Computed values

TaMoAsBi (Imm2, No. 44) by PET-OMAD-S (machine-learned potential) (remark: doubtful: it relaxed to a cell whose proportions differ from the given one's by over 8%) -> formation energy 0.13 eV per atom
(2-1-12) ScCr6IrTe12 surface (P-31m, No. 162) by r2SCAN meta-GGA -> work function 4.97 eV
Sn3AsSCl (P21/m, No. 11) by r2SCAN+rVV10 -> reflectance (450 nm) 50 %, reflectance (550 nm) 51 %, reflectance (633 nm) 50 %, reflectance (650 nm) 50 %
Mg6PtBi2 (P-62m, No. 189) by r2SCAN meta-GGA -> volume 23.0 Å³ per atom
Y3GaO6 (Cmc21, No. 36) by r2SCAN + SOC -> valence spin splitting 2 meV, conduction spin splitting 0.00 meV
Na2HgSiO4 (I-42m) by r2SCAN meta-GGA -> calculated band gap 1.45 eV
Ba2SnSbP (P21/m) by r2SCAN + SOC (remark: The undoped crystal's own electrons and holes change the coefficient by 10 μV/K or more up to 10¹⁹ per cm³ at 300 K, up to 10²⁰ at 600 K and up to 10²⁰ at 900 K, and the second set's often at heavier doping and lower temperature too. Those values, of which some even have their sign reversed, hang on the gap, and on giving electrons and holes the same relaxation time. r2SCAN usually makes a gap too narrow. HSE06 gives these bands a gap of 0.23 eV) -> undoped conductivity over relaxation time (300 K) 0.36 ×10¹⁸ per Ω m s, undoped conductivity over relaxation time (600 K) 2.0 ×10¹⁸ per Ω m s, undoped conductivity over relaxation time (900 K) 4.2 ×10¹⁸ per Ω m s
YN (100) [Fm-3m] on a GaAs (100) [F-43m] substrate by r2SCAN+rVV10 -> work of separation 1.18 J/m², shortest distance across 1.95 Å, interface dipole -1.81 eV